Compound & Symmetry & Method & Remark & Result \\
\hline
Na4BaBi2 & R-3m & B3PW91 & - & cell volume V (hexagonal axes, Z = 3) 705.0 Å³; volume per atom 33.57 Å³ \\
NpN2 & Fm-3m & DFT (r2SCAN) & - & volume of the unit cell 142.4 Å³; number of formula units Z 4 \\
V6PdSi & Pm-3 & DFT (r2SCAN) & - & cell volume 106.1 Å³; number of formula units Z 1 \\
SiTeSe & C2/m & r²SCAN+rVV10 & - & conventional cell volume 381.2 Å³; number of formula units Z 4 \\
H3BOF4 & P-1 & r²SCAN+D3(BJ) & doubtful: two programs disagree under rVV10 & unit cell volume 158.9 Å³; number of atoms in the cell 18 \\
Mn2FeF6 & Pnnm & r²SCAN+U & - & conventional cell volume 231.8 Å³; number of atoms in the cell 18 \\
C12H10BrCuN6 & P-1 & r²SCAN+rVV10 & - & unit cell volume (Z = 2) 615.0 Å³ \\
Rh7Te & P4/nmm & DFT (PBE) & - & cell volume V (Z = 2) 269.6 Å³ \\
CaCd2P2 & P-3m1 & DFT (r2SCAN) & - & unit cell volume 112.2 Å³; number of formula units Z 1 \\
orthorhombic platinum silicide & Pnma & PET-MAD-S 1.6 (machine-learned potential) & - & unit cell volume 121.3 Å³; number of atoms in the cell 8; volume per atom 15.16 Å³ \\
MgLaPd & P-62m & DFT (r2SCAN) & - & conventional cell volume 215.9 Å³; number of atoms in the cell 9 \\
VW2 & P2_1/m & DFT (PBEsol) & - & unit cell volume (6 atoms) 88.96 Å³ \\
PbHg2ZnTe4 & P-4m2 & hybrid DFT (HSE06) & - & unit cell volume (Z = 1) 291.7 Å³; volume per atom 36.46 Å³ \\
VWC2 & Pmm2 & LAK & - & conventional cell volume (4 atoms) 40.34 Å³ \\
Hf2Sn & I4/mmm & DFT (PBEsol) & - & unit cell volume 126.9 Å³; number of atoms in the cell 6; volume per atom 21.15 Å³ \\
AuAl8 & I4/mmm & EAM (force field) & - & volume of the unit cell 301.3 Å³; number of atoms in the cell 18 \\
AcNi4Ge & P-6m2 & DFT (r2SCAN) & - & cell volume V 92.28 Å³; number of atoms in the cell 6 \\
BaCuSn & P6_3/mmc & hybrid DFT (HSE06) & - & conventional cell volume (6 atoms) 184.9 Å³ \\
Zr5C2N3 & P-6m2 & HISS & - & volume of the unit cell 125.8 Å³; number of atoms in the cell 10; volume per atom 12.58 Å³ \\
AgNCO & Cmcm & DFT (LDA) & - & unit cell volume 226.7 Å³; number of atoms in the cell 16 \\
alpha-quartz SiO2 & P3221 & non-SCC DFTB (tight binding) & - & unit cell volume 110.7 Å³; number of formula units Z 3 \\
Y2NH2 & P-3m1 & DFT (PBEsol) & - & volume of the unit cell (5 atoms) 61.95 Å³; volume per atom 12.39 Å³ \\
PtAuGe8 & C222 & PET-OMat-S (machine-learned potential) & - & unit cell volume (20 atoms) 381.1 Å³ \\
SrHg2InBi & C2/m & DFT (PBEsol) & - & cell volume 565.5 Å³; number of formula units Z 4 \\